r2SCAN+rVV10 predicts that CdSe4Tl2 [I-4] has a cadmium electric field gradient (Vzz) of -1.45 ×10²¹ V/m², a Cd quadrupolar asymmetry parameter ηQ of 0.00, a selenium electric field gradient (Vzz) of -18.4 ×10²¹ V/m² and a Se quadrupolar asymmetry parameter ηQ of 0.55.

r²SCAN gives Ge2O6Zr [C2/c] a zirconium electric field gradient (Vzz) of -5.38 ×10²¹ V/m², a Zr quadrupolar asymmetry parameter ηQ of 0.67, an abs(CQ) for Zr of 22.9 MHz, a highest ν_NQR(Zr) of 6.39 MHz, a germanium electric field gradient (Vzz) of 4.68 ×10²¹ V/m² and a Ge quadrupolar asymmetry parameter ηQ of 0.31.

r2SCAN+U gives Ba2FeO6Rh [Fm-3m] a barium electric field gradient (Vzz) of 0.00 ×10²¹ V/m², an iron electric field gradient (Vzz) of 0.00 ×10²¹ V/m², a rhodium electric field gradient (Vzz) of 0.00 ×10²¹ V/m², an oxygen electric field gradient (Vzz) of 10.5 ×10²¹ V/m², an O quadrupolar asymmetry parameter ηQ of 0.00 and an abs(CQ) for O of 6.47 MHz.

r²SCAN predicts that Ni2Sc3Zn3 [P-62m] has a scandium electric field gradient (Vzz) of 3.08 ×10²¹ V/m², a Sc quadrupolar asymmetry parameter ηQ of 0.06, an abs(CQ) for Sc of 16.4 MHz, a highest ν_NQR(Sc) of 3.51 MHz, a nickel electric field gradient (Vzz) of 6.73 ×10²¹ V/m² and a Ni quadrupolar asymmetry parameter ηQ of 0.00.

r²SCAN predicts that InRu2Si [P4/mmm] has a ruthenium electric field gradient (Vzz) of 2.64 ×10²¹ V/m², a Ru quadrupolar asymmetry parameter ηQ of 0.00, an abs(CQ) for Ru of 29.4 MHz, a highest ν_NQR(Ru) of 8.81 MHz, an indium electric field gradient (Vzz) of 0.75 ×10²¹ V/m² and an In quadrupolar asymmetry parameter ηQ of 0.00.

r²SCAN gives RhS6Ti3 [R-3] a rhodium electric field gradient (Vzz) of 1.79 ×10²¹ V/m², a Rh quadrupolar asymmetry parameter ηQ of 0.00, a sulfur electric field gradient (Vzz) of 6.13 ×10²¹ V/m², a S quadrupolar asymmetry parameter ηQ of 0.24, an abs(CQ) for S of 10.3 MHz and a highest ν_NQR(S) of 5.20 MHz.

r²SCAN predicts that GdH8N4Na [C2/c] has a sodium electric field gradient (Vzz) of -1.16 ×10²¹ V/m², a Na quadrupolar asymmetry parameter ηQ of 0.20, an abs(CQ) for Na of 2.92 MHz, a highest ν_NQR(Na) of 1.47 MHz, a gadolinium electric field gradient (Vzz) of -6.49 ×10²¹ V/m² and a Gd quadrupolar asymmetry parameter ηQ of 0.95.

r²SCAN gives F6OsPb [P-1] a lead electric field gradient (Vzz) of -13.9 ×10²¹ V/m².

r²SCAN gives Ti2GaAl2 [P4/m] a titanium electric field gradient (Vzz) of -3.35 ×10²¹ V/m², a Ti quadrupolar asymmetry parameter ηQ of 0.59, an abs(CQ) for Ti of 20.0 MHz, a highest ν_NQR(Ti) of 4.13 MHz, an aluminum electric field gradient (Vzz) of 2.22 ×10²¹ V/m² and an Al quadrupolar asymmetry parameter ηQ of 0.64.

r²SCAN predicts that CaMo13P9 [P-6m2] has a calcium electric field gradient (Vzz) of 0.40 ×10²¹ V/m², a Ca quadrupolar asymmetry parameter ηQ of 0.00, an abs(CQ) for Ca of 0.397 MHz and a highest ν_NQR(Ca) of 0.085 MHz.

r²SCAN gives CuPdSr2 [P2_1/m] a palladium electric field gradient (Vzz) of 5.24 ×10²¹ V/m², a Pd quadrupolar asymmetry parameter ηQ of 0.41, an abs(CQ) for Pd of 83.6 MHz, a highest ν_NQR(Pd) of 24.3 MHz, a copper electric field gradient (Vzz) of 4.17 ×10²¹ V/m² and a Cu quadrupolar asymmetry parameter ηQ of 0.77.

r²SCAN predicts that AlMo6Sn [Pm-3] has a molybdenum electric field gradient (Vzz) of 5.42 ×10²¹ V/m², a Mo quadrupolar asymmetry parameter ηQ of 0.67, an abs(CQ) for Mo of 2.88 MHz, a highest ν_NQR(Mo) of 0.805 MHz, an aluminum electric field gradient (Vzz) of 0.00 ×10²¹ V/m² and a tin electric field gradient (Vzz) of 0.00 ×10²¹ V/m².

r²SCAN predicts that Hf6Fe5Rh [Immm] has a rhodium electric field gradient (Vzz) of -1.65 ×10²¹ V/m² and a Rh quadrupolar asymmetry parameter ηQ of 0.63.

r²SCAN gives As4Ca2YZr [P2/m] an yttrium electric field gradient (Vzz) of 0.74 ×10²¹ V/m², an Y quadrupolar asymmetry parameter ηQ of 0.74, a zirconium electric field gradient (Vzz) of -1.56 ×10²¹ V/m², a Zr quadrupolar asymmetry parameter ηQ of 0.60, an abs(CQ) for Zr of 6.65 MHz and a highest ν_NQR(Zr) of 1.88 MHz.

r2SCAN+U gives FeO10Si4Sr [P4/ncc] a strontium electric field gradient (Vzz) of 0.22 ×10²¹ V/m², a Sr quadrupolar asymmetry parameter ηQ of 0.00, an abs(CQ) for Sr of 1.59 MHz, a highest ν_NQR(Sr) of 0.265 MHz, an iron electric field gradient (Vzz) of 0.78 ×10²¹ V/m² and a Fe quadrupolar asymmetry parameter ηQ of 0.00.

r²SCAN gives AuBaCa2Sr [P4/mmm] a barium electric field gradient (Vzz) of -7.12 ×10²¹ V/m², a Ba quadrupolar asymmetry parameter ηQ of 0.00, an abs(CQ) for Ba of 40.7 MHz, a highest ν_NQR(Ba) of 20.3 MHz, a strontium electric field gradient (Vzz) of -0.74 ×10²¹ V/m² and a Sr quadrupolar asymmetry parameter ηQ of 0.00.